Crystal, Space group, Functional, Largest paramagnetic-state d-shell local moment at long times [μ_B], max. instantaneous d moment [μ_B]
FeCN2, Cmcm, PBEsol+DMFT, 3.685, 3.733